Simulation summary

Compound & Symmetry & Method & Calculated onset above band gap [eV] & Onset of direct absorption at 10 per μm [eV] & Direct absorption at 589 nm [per μm] & Efficiency of an ideal solar cell 0.5 μm thick by direct absorption [%] \\
\hline
Hg$_{2}$CrPaO$_{6}$ & R-3 & r²SCAN+U shifted to the HSE06 gap & 0.88 & 4.16 & 0.00 & 4.0 \\
Na$_{2}$BiSbS$_{4}$ & P2/m & r²SCAN shifted to the HSE06 gap with spin–orbit coupling & 0.36 & 2.14 & 8.3 & 21.6 \\
Ti$_{5}$O$_{8}$ & P1 & r²SCAN+U shifted to the HSE06 gap & 0.05 & 1.77 & 24 & 29.9 \\
LuB$_{12}$H$_{12}$ & C2/c & r²SCAN shifted to the HSE06 gap & 0.25 & 2.62 & 5.7 & 23.4 \\